DFT results

Within rigid-ion Morse (force field), ZnAl2O4 spinel (Fd-3m) (-2.25% uniaxial strain along [110], other dimensions held) is found to have a minimum optical phonon frequency ω$_{min}$ at the Γ point (imaginary modes negative) of 194.8 1/cm.
Within r2SCAN+rVV10, Ba$_7$AsS$_5$ (Cmcm, No. 63) is found to have a Ba 5d partial density of states at the Fermi level per eV per Ba atom of 0.31, an As 4s partial density of states at the Fermi level per eV per As atom of 0.008, an As 4p partial density of states at the Fermi level per eV per As atom of 0.081 and a S 3p partial density of states at the Fermi level per eV per S atom of 0.018.
Hf3Ga4 (Cmcm) was studied in r2SCAN, where its real part of the dielectric function at 633 nm equals 6.5 and its ε″(633 nm) equals 21.
C on N's site in Ag3NSeO3 (R3c) was studied in r2SCAN with HSE06 band edges, where its emission FWHM at 300 K for hole capture in charge state -1 equals 0.31 eV.
Within r2SCAN, HfB (Cmcm, No. 63) is found to have a Hf 5d partial density of states at the Fermi level per eV per Hf atom of 0.65 and a B 2p partial density of states at the Fermi level per eV per B atom of 0.094.
MnNaRbCl$_6$ (P312, No. 149) was studied in r2SCAN+U+rVV10, where its hole eff. mass (ab plane) equals 32 m_e and its hole effective mass along the c axis equals 21 m_e.
Within r2SCAN shifted to the HSE06 gap, Au$_2$Sr$_5$O$_8$ (I4/mmm, No. 139) is found to have a real part of the refractive index at 589 nm with the electric field perpendicular to c of 2.21 and a refractive index at 589 nm for light polarized along c of 1.96.
Within r2SCAN+rVV10 with HSE06 band edges, substitutional Se on the As site in MgCa$_2$As$_2$ (Cmc2$_1$, No. 36) (at (0, 0.18, 0.75), Wyckoff 4a) is found to have an ε(+/0) − E$_v$ of 1.87 eV and an E$_c$ − ε(+/0) of 0.02 eV.
Within r2SCAN+rVV10, NbRb$_5$S$_4$Cl$_2$ (Amm2, No. 38) is found to have a magnitude of the Cl quadrupole coupling constant of 3.49 MHz and a highest-frequency Cl NQR line of 1.75 MHz.
L10 PdMn (P4/mmm, No. 123) was studied in TM, where its net magnetic moment μ equals 0.00 μB per atom.
Ir$_5$Sc (Cmmm, No. 65) was studied in r2SCAN, where its elastic shear modulus equals 169 GPa, its elastic modulus (E) equals 424 GPa, its Poisson ratio (ν) equals 0.26, its ρ$_{calc}$ equals 18.8 g/cc, its B equals 292 GPa and its universal anisotropy index A^U equals 0.20.
Within r2SCAN, Al$_5$ZnV$_6$(011) (Immm, No. 71) (top layer a half layer of Zn, then V) is found to have a WF of 4.10 eV.
Within r2SCAN, InAgCa$_2$ (Fm-3m, No. 225) is found to have an ε″ (interband, 3 eV) of 7.6 and an ε″ (interband, 5 eV) of 4.2.
Ta4Mo3 (I4/mmm) was studied in r2SCAN, where its DOS at E$_F$ equals 0.88 per eV per atom.
Within PBEsol, the neutral Ga vacancy (site 2 of 2) in ordered Mg$_{0.5}$Zn$_{0.5}$Rh$_2$Ga (P4/mmm, No. 123) (periodic cell with 32 atoms) is found to have an average DOS within approximately ±0.4 eV of the Fermi level of 0.500 states/eV per atom.
AuCoSb$_6$ (C2/m, No. 12) was studied in r2SCAN+rVV10, where its computed E$_{gap}$ with SO coupling equals 0.00 eV.